Compound  Theory  Log10 of the gate leakage [A/cm²]
TiN/HfO2 (2.8 nm)/SiO2 (0.4 nm) stack with 1 Sc in the cap plane, 3 N in the O plane and 4 Re in the contact plane  Tsu-Esaki tunnelling with the PBEsol/HSE06 barrier and PBEsol band mass  -7.48